Na2AgCrBr6 (space group R3)
functional: r2SCAN+U+rVV10
volume: 26.4 Å3/atom

ordered Hf0.5Ti0.5SiO4 (space group C222)
functional: DFT (PBEsol)
volume: 10.6 Å3/atom